We ran r2SCAN on Fe₃CoPt₁₂ in P4/mmm, tetragonal and found that its N(EF) is 0.75 per eV per atom.